Calculated properties

* melt-quenched amorphous Se-As-In (29 at.% As and 12 at.% In, balance Se): DFT (r2SCAN) (remark: a learned potential made the glass) static dielectric constant 15.7
* Sb₂Br₉ (#164): r2SCAN+rVV10 mean interband ε2 from 800 to 2500 nm 2.5
* YCo₂Cu₂Al (#65): DFT (PBEsol) density 7.09 g/cm³, energy above competing phases 81 meV/atom, states at Fermi level 0.74 per eV per atom
* PtSeS on Mo0.25W0.75Se2: r2SCAN+rVV10 with HSE06 band edges electron barrier from the lower sheet into the upper -0.906 eV
* NiS(11-20)/Y₂SiO₅(20-1): r2SCAN+rVV10 shortest distance across 1.87 Å
* B₇P₃As₂Sb₂ (#160): PET-OMat-S (machine-learned potential) volume 14.2 Å³/atom
* ZnSb2 (P41212), temperature: 900, bands: hse06, carriers: electrons, doping: 19: AMSET without the carriers' screening of phonons (r2SCAN's bands fitted to HSE06's, with spin-orbit coupling) rate at which polar phonons scatter electrons in the pure crystal at 900 K 20.4 per ps, Seebeck coefficient with 10¹⁹ electrons per cm³ at 900 K by AMSET -513 μV/K
* HfCoGa (#189): DFT (r2SCAN) percent change of axes for 1 percent of volume (a) 0.28, percent change of axes for 1 percent of volume (c) 0.44
* rhombohedral FeF₃, (10-14) face, top layer F, then FeF, from the bulk band edges: r2SCAN+U surface ionization energy 11.29 eV
* melt-quenched amorphous Se-Si-As (32 at.% Si and 24 at.% As, balance Se): r2SCAN+rVV10 (remark: a learned potential made the glass; this method failed its lab check; its conductivities tend to be low) Allen-Feldman thermal conductivity at 300 K 0.164 W/(m K), thermal diffusivity at 300 K 0.129 mm²/s
* Ni3PdSi4 (P21/m), dilute Ir solute: DFT (r2SCAN) (remark: it replaces Pd; with a chemical potential of -0.99 eV for the replaced atom) heat of solution from its element -1.78 eV
* AgPbF₆ (#2): DFT (r2SCAN) volume 15.3 Å³/atom